Computed values

[r²SCAN+U] AlBe3CuO5 [R3m], temperature: 300, grain: 20: phonon thermal conductivity in the c direction at room temperature from the BTE with r2SCAN+U force constants = 34.07 W m-1 K-1